Simulation summary

Formula  Symmetry  Theory  Result
Zn2TeSe  P3m1  r²SCAN  unit cell volume 102.5 Å³; number of atoms in the cell 4; volume per atom 25.62 Å³
PbBi2SnO6  R3  r²SCAN  volume of the conventional unit cell (hexagonal axes, Z = 3) 471.8 Å³; volume per atom 15.73 Å³